Simulation summary

r2SCAN meta-GGA run on Ta4Cr2C3As3 [C2/c, #15] finished: formation energy = -0.47 eV per atom
r2SCAN meta-GGA run on Mn2ZnN [Cmcm, #63] finished: bulk modulus = 105 GPa